orthorhombic Nd$_2$O$_3$ (space group #59); r²SCAN (remark: 4f moments left out); total spin moment: 0.00 μB/formula unit
orthorhombic MnCrS$_2$ (space group #26); r2SCAN+rVV10 (remark: the magnetic order is undecided); total magnetic moment: 1.0 μB per formula unit
rhombohedral Sc$_4$Hf$_3$TaN$_8$ (space group #166); r²SCAN; net magnetic moment: 0.00 μB/formula unit
rhombohedral Li$_4$MnCo$_3$O$_8$ (space group #166); r²SCAN (remark: doubtful: the run may have ended in a false, metastable or unconverged electronic or spin state; another spin order may be lower); net magnetic moment per f.u.: 13.96 Bohr magnetons
B2 ZrCo (space group #221); GGA-PBEsol; net magnetic moment: 0.42 μB per formula unit
rhombohedral Rb$_2$Pd$_7$As$_4$ (space group #166); GGA-PBEsol; net magnetic moment per f.u.: 0.00 Bohr magnetons
Ti2WPt3 (space group P3m1); r²SCAN (remark: another spin order may be lower); total magnetic moment per formula unit: 1.63 μB
tetragonal SnF$_2$ (space group #90); r²SCAN; total spin moment: 0.00 μB/formula unit
rhombohedral Ag$_8$ZrTe$_6$ (space group #148); r2SCAN+rVV10; net moment per formula unit: 0.00 μB
orthorhombic YBS$_3$ (space group #33); HSE06; total magnetic moment: 0.00 μB per formula unit
Na2AgF4 (space group P21/c); r²SCAN (remark: the magnetic order is undecided); net magnetic moment: 1.00 μB per formula unit
tetragonal MgHfN$_2$ (space group #141); r2SCANh; magnetic moment: 0.00 μB per formula unit
orthorhombic Li$_2$SrNi$_2$N$_2$ (space group #65); r2SCAN+rVV10; total magnetic moment: 0.00 μB per formula unit
cubic Cu$_4$HfTe$_4$ (space group #215); r2SCAN+rVV10; magnetic moment: 0.00 μB per formula unit
orthorhombic CrThI$_4$Br$_2$ (space group #71); r2SCAN+U; magnetic moment per formula unit: 0.00 μB
orthorhombic ScNbO$_3$ (space group #59); r²SCAN; total magnetic moment: 0.00 μB/formula unit
hexagonal RbScBr$_3$ (space group #194); r2SCAN+rVV10; magnetic moment: 0.00 μB per formula unit
Ni7Sn (space group P-6m2); GGA-PBEsol; magnetic moment per formula unit: 2.27 μB
delafossite PrCuO$_2$; r²SCAN (remark: 4f moments left out); magnetic moment per formula unit: 0.00 μB
cubic HfFeMg$_4$ (space group #216); r²SCAN (remark: not the ground state); net magnetic moment: 0.82 μB per formula unit
monoclinic Fe$_3$Pd$_4$ (space group #12); r²SCAN; magnetic moment: 10.6 μB/formula unit
monoclinic Na$_2$UTiSe$_4$ (space group #10); r²SCAN; total spin moment: 4.0 μB per formula unit
monoclinic Ba$_2$GeP$_2$ (space group #14); r2SCAN+rVV10; total magnetic moment: 0.00 μB/formula unit
lacunar spinel GaNb$_4$S$_8$; r²SCAN; net magnetic moment per f.u.: 0.00 Bohr magnetons
monoclinic LiBiO$_2$ (space group #11); r2SCAN+rVV10; magnetic moment per formula unit: 0.00 μB
rhombohedral Au$_3$SbS$_3$ (space group #161); r2SCAN+rVV10; magnetic moment: 0.00 μB/formula unit
orthorhombic Li$_2$V$_8$Au$_3$H$_7$ (space group #67); GGA-PBEsol; magnetic moment: 0.00 μB/formula unit
half-Heusler TiCoSb (space group F-43m); vdW-DF3-opt2; net moment: 0.00 μB/formula unit
tetragonal Tm$_5$Al$_2$Si (space group #140); r²SCAN (remark: 4f moments left out); total magnetic moment: 0.00 μB per formula unit
UFe2P2 (space group P4/nmm); LDA; magnetic moment: 0.00 μB per formula unit
cubic TmIr (space group #221); r²SCAN (remark: 4f moments left out; the magnetic order is undecided); total magnetic moment: 0.05 μB/formula unit
CsTmO2 (space group R-3m); PBEsol+U (remark: other calculations of this phase find no net moment); total magnetic moment: 2.0 μB per formula unit